- trigonal AlSiCN [P3m1, no. 156], -1.2% biaxial strain in the (0001) plane: r²SCAN lattice parameter a 3.054 Å, c lattice constant 5.043 Å, ρ 3.306 g/cm³, mean nearest-neighbour distance 1.838 Å, smallest first-neighbour distance of carbon 1.853 Å, longest C–X distance (X = first-shell neighbor) 1.998 Å
- hexagonal TiSiC2 [P63mc, no. 186], Sb_Si center, 1 in 8: r²SCAN lattice parameter a 3.250 Å, c lattice constant 10.53 Å, mean dopant-site bond length (CN = 4) 2.113 Å, ΔV/V (per-atom volumes) 2.953 %
- Ru4Al3B2 [P4/mmm]: r²SCAN lattice parameter a 8.481 Å, c lattice constant 2.929 Å
- monoclinic LaBa3O4 [C2/m, no. 12]: r²SCAN lattice parameter a 12.76 Å, lattice parameter b 3.805 Å, c lattice constant 6.685 Å, ρ 6.402 g/cm³, mean nearest-neighbour distance 2.586 Å, conventional unit cell angle β 100.7 degrees